According to HSE06+SOC, Cd3Te2S (space group P3m1) has an intrinsic electron or hole concentration at 600 K of 1.2e+16 per cm³ and an intrinsic electron or hole concentration at 900 K of 2.3e+17 per cm³.

According to r2SCAN, In10NiS10 (space group Pbam) has a hole effective mass along [001] of 0.22 m0, a hole effective mass along a of 1.2 m0 and a hole eff. mass (b direction) of 1.8 m0.